compound & space group & theory & unit-cell volume (hexagonal axes) [Å³] & number of formula units Z \\
\hline
rhombohedral BrO$_{3}$Tl & R3m, No. 160 & DFT-r2SCAN & 266.6 & 3 \\